SrNb<sub>2</sub>C<sub>2</sub> (P2/m, #10), ε<sub>biax</sub> = -2% in the (010) plane | BLYP | computed band gap 0.00 eV
rutile TiO2 (P42/mnm), +1% uniaxial strain along [100] | GGA-PBEsol | mean electronic relative permittivity 7.949 | long-wavelength refractive index (mean over directions) 2.819 [lab value: unstrained TiO2 (rutile, P42/mnm): electronic permittivity 7, refractive index 2.71 (average)]
SrS<sub>3</sub> (Imm2, #44) | r²SCAN | density 2.79 g/cm³
Cs<sub>2</sub>PtF<sub>6</sub> (P-3m1, #164) | DD-r2SCANH with spin-orbit coupling | computed band gap 8.01 eV
KTcS<sub>4</sub> (I4<sub>1</sub>/a, #88) | LAK (remark: doubtful: it includes the strain energy of another functional's geometry) | formation energy -0.67 eV/atom
WOs (Pnma, #62) | GGA-PBE | density 20.29 g/cm³ | energy above competing phases 121 meV/atom | cohesive energy 8.32 eV/atom | states at Fermi level 0.81 per eV per atom
NaCoH4 (Cmcm) | GGA-PBE | magnetic moment 0.00 μB/atom
GaAs–AlAs mixed crystal with 47% AlAs and Mg impurities at a density of 10^18.4 cm⁻³ (growth conditions: 750 °C, anion share 0.55) | r2SCAN | log10 of the holes per cm³ 18.24 | acceptor level 0.0407 eV | supersaturation -0.248 eV
NaCl-type TmP | GGA-PBE | shear modulus 65 GPa | Young's modulus 156 GPa
NaInClI (P4/mmm, #123) | revPBE | computed band gap 1.63 eV
Ba<sub>2</sub>Ca<sub>2</sub>As<sub>2</sub>O (I4/mmm, #139) | diffusion Monte Carlo on cohesion (with LDA's fixed nodes, against r2SCAN+rVV10) | correction by diffusion Monte Carlo to the cohesive energy -0.33 eV per atom
orthorhombic SnWO<sub>4</sub> | r2SCAN+rVV10 | magnetic moment 0.00 μB/atom
CdAgSb (F-43m) | GGA-PBEsol | density 8.079 g/cm³ | mean distance to the nearest neighbour 2.837 Å | lattice constant a 6.552 Å | mean distance from the Cd site to its 4 nearest neighbours 2.837 Å
kotulskite (PdTe) (P63/mmc), +1.5% biaxial strain in the (0001) plane, other dimensions held | GGA-PBEsol | density of states within about 0.2 eV of the Fermi level 0.519 states/eV per atom | mean Fermi velocity 5.772 10⁵ m/s | Drude plasma energy (mean over directions) 6.008 eV | Drude plasma energy (in the basal plane) 5.504 eV | Drude plasma energy (along c) 6.906 eV | resistivity times mean free path, ρλ (mean over directions) 9.466 10⁻¹⁶ Ω m²
PbF2 (P-3m1) | HSE06 | computed least direct gap 5.14 eV | density 7.33 g/cm³ | energy above competing phases 114 meV/atom [lab value: PbF2 (cubic, Fm-3m): band gap 5.0 eV; PbF2 (phase not stated): density 8.24 g/cm³ (293 K, one of two values)]
NaCdF<sub>3</sub> (R3c, #161) | HSE06 | computed band gap 5.59 eV